First-principles data

We ran MACE-MPA-0 (machine-learned potential) on orthorhombic Pt5Zn in Cmmm and found that its cell volume is 183.3 Å³ and its number of formula units Z is 2. When orthorhombic Cu2H4KRb in Imm2 is calculated with DFT-r2SCAN, the conventional cell volume is 264.6 Å³ and the number of formula units Z is 2. We ran PET-MAD-S 1.6 (machine-learned potential) on β-Ge2Hg3K2S8 and found that its unit cell volume is 795.0 Å³, its number of formula units Z is 2 and its volume per atom is 26.50 Å³. When Rb2CaZnAs2 in Ibam is calculated with r2SCAN+rVV10, the unit cell volume is 712.6 Å³ and the number of formula units Z is 4. When rhombohedral GeMo3Ta3Zn in R3 is calculated with DFT-PBE, the unit cell volume (hexagonal axes) is 389.2 Å³ and the number of formula units Z is 3. We ran AM05 on tetragonal Ag4SbSn in P4/mmm and found that its unit-cell volume is 116.6 Å³, its number of formula units Z is 1 and its volume per atom is 19.44 Å³. When orthorhombic GaInO5Ti in Pnma is calculated with DFT-r2SCAN, the volume of the conventional unit cell is 354.9 Å³ and the number of atoms in the cell is 32. When tetragonal AlCs3F6 in I4/mmm is calculated with DFT-r2SCAN, the unit-cell volume (Z = 2) is 401.6 Å³. We ran DFT-r2SCAN on Sc3Cu2In in P4/mmm and found that its conventional cell volume (Z = 1) is 112.5 Å³ and its volume per atom is 18.75 Å³. When tetragonal AlInLi2Se4 in I-42m is calculated with r2SCAN50, the cell volume (16 atoms) is 381.4 Å³. We ran MACE-MPA-0 (machine-learned potential) on orthorhombic AlMo2Ru in Immm and found that its unit cell volume (Z = 2) is 118.6 Å³. We ran SCAN+rVV10 on tetragonal AgSe2Y in P-421m and found that its cell volume is 192.9 Å³, its number of formula units Z is 2 and its volume per atom is 24.12 Å³.